When BiSeBr (space group Pnma) is calculated with r2SCAN+rVV10, the electric field gradient Vzz at the Br site is -17.40 10²¹ V/m², the field-gradient asymmetry (Vxx − Vyy)/Vzz at the Br nucleus is 0.42, the ⁷⁹Br NQR frequency is 66.9 MHz and the ⁷⁹Br nuclear quadrupole coupling constant is 129.9 MHz.
We ran G0W0 with spin-orbit coupling on NaSrSb (sodium strontium antimonide) (space group P6̄2m, no. 189) and found that its computed bandgap energy is 1.84 eV.
We ran r2SCAN+D3(BJ) on a nanosheet of Pt₄Tl₂Bi₃I₃ (platinum thallium bismuth iodide) (space group Cm, no. 8) (1-layer) and found that its cleavage energy Ecl is 0.44 J m-2.
When AgTaS2 (space group P63/mmc) is calculated with DFT (r2SCAN), the volumetric mass density is 7.75 g cm⁻³, the cohesive energy is 5.08 eV per atom and the DOS at the Fermi level is 0.137 per eV per atom.
When Rb₄RuH₆ (rubidium ruthenium hydride) (space group Im3̄m, no. 229) is calculated with r2SCAN+rVV10, the computed bandgap energy is 0.00 eV.
We ran r2SCAN+rVV10 on KMn₂Cd₂P₃ (potassium manganese cadmium phosphide) (space group R3m, no. 160) and found that its computed bandgap energy is 0.19 eV.
When vacancy-ordered double perovskite Cs2TeCl6 (space group Fm-3m) (-1.5% uniaxial strain along [110]) is calculated with DFT (PBEsol), the ε(0) is 7.5.
When KSb2F11 (space group P-1) is calculated with hybrid DFT (HSE06), the computed minimum vertical gap between the valence and conduction bands is 6.94 eV.
We ran DFT (r2SCAN) on KLiCd₂Bi₂ intermetallic (space group P3̄m1, no. 164) (temperature: 300) and found that its Seebeck coefficient at zero doping and T = 300 K supported by both carrier scattering models is -48 μV K⁻¹.
We ran DFT (r2SCAN) on Ta₂Nb₃ intermetallic (space group R3̄m, no. 166) and found that its elastic tensor component C33 is 257.6 GPa, its elastic tensor component C44 is 57.82 GPa, its directionally averaged bare plasma frequency is 6.999 eV, its bare in-plane plasma frequency ωp,ab is 7.139 eV, its unscreened plasma frequency along c is 6.709 eV and its ρ0λ averaged over transport directions is 5.752 10⁻¹⁶ Ω m².
When CsTaTe₃ (cesium tantalum telluride) (space group P6₃/mmc, no. 194) is calculated with r2SCAN+rVV10, the Drude plasma energy (maximum over directions) is 1.15 eV and the plasma frequency ratio (largest/intermediate) is 1.1.
We ran DFT (r2SCAN) on the (010) facet of Ge1 Si1 W1 (space group Cmmm, no. 65) (4.0 Å slab) and found that its electron work function is 4.55 eV.
When SrLuCuTe₃ (strontium lutetium copper telluride) (space group Cmcm, no. 63) is calculated with r2SCAN+rVV10 with independent particles and HSE06's gap, the IPA optical dielectric constant is 8.20, the spread of the absorption onset energy E_onset between polarisations is 0.86 eV, the photovoltaic efficiency limit for an absorber thickness of 500 nm is 16.2 % and the absorption coefficient at 589 nm is 1.53 per μm.
We ran DFT (r2SCAN) on Co₃AlO₆ (cobalt aluminum oxide) (space group C2/m, no. 12) and found that its volumetric mass density is 5.52 g cm⁻³, its energy above the convex hull of competing phases is 110 meV atom⁻¹ and its cohesive energy is 5.19 eV per atom.
When Ac2 Br5 Cl1 (space group Amm2, no. 38) is calculated with DD-r2SCANH with spin-orbit coupling, the computed bandgap energy is 5.51 eV.
When MgMn₃CrO₈ (magnesium manganese chromium oxide) (space group Cm, no. 8) is calculated with derived from the filling of voids (a learned potential's choice of filling), the Li intercalation capacity is 71 mAh/g.